First-principles data

C<sub>24</sub>H<sub>16</sub>N<sub>8</sub>O<sub>12</sub> (P-1) by r2SCAN+rVV10 -> minimum C–C interatomic distance 1.38 Å
Ti<sub>5</sub>Co<sub>6</sub>Ga (Immm) by DFT (r2SCAN) -> shortest Ti–Co distance 2.53 Å, shortest Co–Ga distance 2.60 Å